1. TlSc₂I₆ (C2/m, no. 12): r2SCAN+rVV10 formation energy -1.21 eV per atom
2. tau-boride Zr₂Co₂₁B₆: r2SCAN meta-GGA interband ε2 (3 eV) 17, interband ε2 (5 eV) 8.3